Simulation summary

Task: estimate the r²SCAN+rVV10 with HSE06 band edges result for F at the S position in GeAsS (Pnna, orthorhombic) (remark: further charges may be stable).
Answer: ZPL for capture of a valence-band hole (initial charge state -1) 1.34 eV, Franck–Condon shift for hole capture at charge -1 0.66 eV, avg. phonon energy (h⁺ capture at q = -1) 11 meV, S (Huang–Rhys, lower bound) for h⁺ capture at q = -1 58.3, crossing-point barrier for nonradiative multiphonon hole capture by the center in charge state -1 0.17 eV and E<sub>em</sub> (radiative h⁺ capture, initial charge -1) 0.68 eV

Task: estimate the r²SCAN with HSE06 band edges result for Si at the Sb position in Ba<sub>2</sub>NdSbO<sub>6</sub> (R-3, rhombohedral) (remark: further charges may be stable).
Answer: zero-phonon line energy E<sub>ZPL</sub> for capture of an electron by the defect with charge 0 4.20 eV, structural relaxation energy after a defect of charge 0 captures an electron 1.20 eV, ⟨ħω⟩ (e⁻ capture, initial q = 0) 60 meV, lower bound on the electron–phonon coupling strength (Huang–Rhys S) for electron capture at defect charge 0 20.1, classical ΔE<sub>b</sub> for nonradiative electron capture at charge 0 1.87 eV and luminescence band maximum for radiative capture of an electron by the defect with charge 0 3.00 eV

Q: What does HSE06 give for Mo at the Y position in YAG garnet?
A: The ZPL for capture of a valence-band hole (initial charge state 0) is 3.96 eV and the avg. phonon energy (h⁺ capture at q = 0) is 75 meV.

Q: What does r²SCAN with HSE06 band edges give for Cl at the O position in double perovskite calcium orthotellurate (crystallographic site 4e, x/a = 0.26, y/b = 0.73, z/c = 0.43)?
A: The ZPL for capture of a valence-band hole (initial charge state 0) is 3.91 eV, the Franck–Condon shift for hole capture at charge 0 is 1.42 eV, the avg. phonon energy (h⁺ capture at q = 0) is 68 meV, the S (Huang–Rhys, lower bound) for h⁺ capture at q = 0 is 20.8, the crossing-point barrier for nonradiative multiphonon hole capture by the center in charge state 0 is 1.10 eV and the E<sub>em</sub> (radiative h⁺ capture, initial charge 0) is 2.50 eV.